When C$_{3}$ScZr$_{5}$ (Cm, no. 8) is calculated with PET-OMat-S (machine-learned potential), the cell volume (18 atoms) is 312.4 Å³.
We ran PBEsol on ordered W$_{1.5}$Mo$_{1.5}$Pt (P$\bar{4}$m2, no. 115) and found that its cell volume (8 atoms) is 122.0 Å³.